[GGA-PBEsol] Cd2Zn5Se7 (R3m, #160): volume of the unit cell (hexagonal axes, Z = 3) = 1008 Å³
[r2SCAN+rVV10] W2Nb2Te5Se3 (Pm, #6): volume of the unit cell = 295.0 Å³, number of formula units Z = 1, volume per atom = 24.58 Å³
[LDA] HfNbCN (P4/mmm, #123): volume of the unit cell (4 atoms) = 44.10 Å³, volume per atom = 11.03 Å³
[GGA-PBEsol] HfTi3O8 (C2/m, #12): volume of the unit cell = 260.5 Å³, number of formula units Z = 2, volume per atom = 10.85 Å³
[r²SCAN] YZrRuIr (F-43m, #216): volume of the unit cell = 296.6 Å³, number of formula units Z = 4
[r2SCAN+rVV10] HgOS (P2_1, #4): volume of the unit cell (24 atoms) = 457.0 Å³
[GGA-PBEsol] SnSi2CO8 (P-4m2): volume of the unit cell = 208.2 Å³, number of atoms in the cell = 12
[r²SCAN] NaCuSe (P6_3/mmc, #194): volume of the unit cell (Z = 2) = 120.0 Å³
[r²SCAN] Ti3AlN (Cmcm, #63): volume of the unit cell = 276.4 Å³, number of formula units Z = 4, volume per atom = 13.82 Å³
[r²SCAN] LaMg4Cu (P-62m, #189): volume of the unit cell = 416.9 Å³, number of atoms in the cell = 18
[GGA-PBE] Ta2WOs3Si3 (Ima2, #46): volume of the unit cell (Z = 4) = 531.0 Å³
[GGA-PBEsol] Ti2InO (P6_3/mmc, #194): volume of the unit cell (Z = 2) = 112.4 Å³, volume per atom = 14.05 Å³